DFT results

SevenNet-l3i5 (machine-learned potential) predicts that CsKBe2Br6 [Cm] (+1.5% biaxial strain in the (100) plane) has an energy relative to the unstrained cell of 1.030 meV/atom and a mean in-plane stress, positive in tension of 0.301 GPa. HSE06 hybrid DFT gives ScPd6Bi [P4/mmm] a calculated band gap with spin-orbit coupling of 0.00 eV. r2SCAN meta-GGA predicts that BaMgO2 [P3_121] has a lowest optical phonon at the zone centre (negative if imaginary) of 85.07 cm⁻¹, a mean lattice thermal conductivity at 300 K of 4.337 W/(m K), a lattice thermal conductivity across the c axis at 300 K of 4.267 W/(m K), a lattice thermal conductivity along the c axis at 300 K of 4.476 W/(m K) and a mean lattice thermal conductivity at 300 K with a single isotope of each element of 4.358 W/(m K). r2SCAN meta-GGA predicts that CuV3O8 [P-1] has a hole mass (at 13° from the normal to the ab plane) of 1.4 m_e, a hole mass (at 13° from a) of 5.0 m_e and a hole mass (at 7° from the normal to the ac plane) of 12 m_e. r2SCAN meta-GGA predicts that Ba2Ir3SbO12 [C2] has a magnetic moment of 0.00 μB/atom. r2SCAN+rVV10 predicts that C8H8Cu2Mo4N4O13 [P-1] has an energy above hull of 213 meV/atom, a cohesive energy of 5.19 eV/atom and a density of 3.23 g/cm³. r2SCAN meta-GGA gives MgAg7In2Sn2 [I4/mmm] a colour CIELAB (L*) of 91, a colour CIELAB (a*) of 2, a colour CIELAB (b*) of 0.00 and a colour CIELAB (C*) of 2. DFT-LDA gives TaGe [P2_13] a formation energy of -0.37 eV/atom. r2SCAN+rVV10 predicts that P63/mmc Mo2GaC(0001) on Cmc21 Zn2PN3(100) (remark: this method failed a lab check: work of separation) has a work of separation of 2.55 J/m². r2SCAN+U gives TlFeO2 [R-3c] a magnetic moment of 0.00 μB/atom. r2SCAN + SOC predicts that NiRhAs [P4/nmm] (remark: The undoped crystal's own electrons and holes change the coefficient by 10 μV/K or more up to 10²¹ per cm³ at 300 K, up to 10²¹ at 600 K and up to 10²¹ at 900 K, and the second set's often at heavier doping and lower temperature too. Those values, of which some even have their sign reversed, hang on the overlap, and on giving electrons and holes the same relaxation time. r2SCAN can close a real gap. HSE06 gives these bands no gap) has a undoped Seebeck coefficient (a, 300 K) of -5 μV/K, a undoped Seebeck coefficient (a, 600 K) of -10 μV/K, a undoped Seebeck coefficient (a, 900 K) of -14 μV/K, a undoped Seebeck coefficient (c, 300 K) of -6 μV/K, a undoped Seebeck coefficient (c, 600 K) of -12 μV/K and a undoped Seebeck coefficient (c, 900 K) of -18 μV/K. r2SCAN meta-GGA predicts that Ti3CS [Cmcm] has a unscreened plasma energy of free electrons of 2.92 eV, a least unscreened plasma energy over polarisations of 2.34 eV, a plasmonic quality −ε1/ε2 at 633 nm of 0.07, a sunlight absorbed by an opaque piece of 42 %, a daylight through a 10 nm film of 26 % and a mean interband ε2 from 800 to 2500 nm of 47. r2SCAN, Reuss's bound at 300 K predicts that GdNiAl2 [Cmcm] has a Reuss bulk modulus at 300 K by r2SCAN of 85.9 GPa. r2SCAN meta-GGA predicts that Y4CTe2Se [P2/m] has a wavelength (dip in reflectance) of 450 nm and a reflectance (dip in reflectance) of 25 %. HSE12s predicts that EuMn2Sb2 [P-3m1] (remark: not the ground state; doubtful) has a volume of 29.7 Å³/atom. r2SCAN+rVV10 predicts that Ag(111) on N-ended Ti3AlN(001) (antiperovskite structure) has a work of separation of 1.88 J/m², a work of adhesion (at most twice the metal's surface energy) of 1.88 J/m², a contact angle of 58.6 degrees and a spacing of 2.42 Å. r2SCAN meta-GGA predicts that MnFeAl [P6_3/mmc] has a largest atomic moment of 3.48 μB, a magnetisation of 1.73 T, a size of the spin polarisation at Fermi level of 40 % and a lead of parallel spins over the best other order of 27 meV per magnetic atom. PET-MAD-S 1.6 (machine-learned potential) gives Nb3Ru4Sn [R-3m] a volume of 16.0 Å³/atom. r2SCAN meta-GGA predicts that LaNi4B [P6/mmm] has a shear modulus of 71.1 GPa, a Young's modulus of 185 GPa, a Poisson ratio of 0.30, a density of 8.26 g/cm³, a hydrostatic bulk modulus of 155 GPa and a universal anisotropy index of 0.05. r2SCAN meta-GGA predicts that YAuIn5 [P4/mmm] has a reflectance (450 nm) of 64 %, a reflectance (550 nm) of 69 %, a reflectance (633 nm) of 69 % and a reflectance (650 nm) of 69 %. HSE06 hybrid DFT predicts that a random alloy of Cu0.5Ag0.5AlS2 [I-42d] has a calculated band gap of 3.00 eV. r2SCAN + SOC predicts that SrTaO2N [Cc] has a valence spin splitting of 3 meV, a conduction spin splitting of 10 meV and a conduction spin splitting coefficient α of 0.21 eV Å. r2SCAN+rVV10 predicts that CuPdTe4 [P2/m] has an interband ε2 (3 eV) of 6.3 and an interband ε2 (5 eV) of 5.7. r2SCAN + SOC predicts that holes in BaSbSe2F [P-1] (remark: The undoped crystal's own electrons and holes change the coefficient by 10 μV/K or more up to 10¹⁸ per cm³ at 900 K, and the second set's often at heavier doping and lower temperature too. Those values hang on the gap, and on giving electrons and holes the same relaxation time. r2SCAN usually makes a gap too narrow. HSE06 gives these bands a gap of 1.77 eV) has a Seebeck coefficient at 900 K (doping 1e+18 per cm³) of 694 μV/K, a Seebeck coefficient at 900 K (doping 1e+19 per cm³) of 571 μV/K, a Seebeck coefficient at 900 K (doping 1e+20 per cm³) of 373 μV/K and a Seebeck coefficient at 900 K (doping 1e+21 per cm³) of 172 μV/K. r2SCAN+SOC gives cubic perovskite BaFeO3 a density of states within about 0.2 eV of the Fermi level of 0.138 states/eV per atom, a largest spin moment on one atom of 3.449 μB and a largest orbital moment on one atom, in size of 0.015 μB. r2SCAN meta-GGA predicts that ScNbIr2Sb2 [Pmn2_1] has an electronic permittivity of 15.9, an ionic permittivity of 6.98, a refractive index of 3.99, a birefringence of 0.019, a reflectance below the gap of 0.359 and an electronic polarisability of 24.3 Å³ per formula unit. HSE06 hybrid DFT predicts that WHCl6 [P-1] has a sizes of the largest moments within atomic spheres (W) of 0.56 μB. r2SCAN meta-GGA predicts that interstitial H in 2H-WSe2 [P63/mmc] has a transition level above valence band (+1/0) of 0.99 eV. optB88-vdW gives C11b Cr2Al [I4/mmm] (biaxial ε∥ = -1.6%, (110) plane) a calculated band gap of 0.00 eV. r2SCAN meta-GGA predicts that Sn on top of c-BN (110) has an interface energy of 3.33 J/m². r2SCAN+D3(BJ) predicts that As2OSeS [P1] (biaxial ε∥ = -1.6%, (010) plane) has an energy relative to the unstrained cell of 1.336 meV/atom and a mean in-plane stress, positive in tension of -0.654 GPa. r2SCAN meta-GGA predicts that ScIrGa [Pnma] has a mean Bader charge (Sc) of 1.63 e, a mean Bader charge (Ir) of -1.86 e and a mean Bader charge (Ga) of 0.23 e.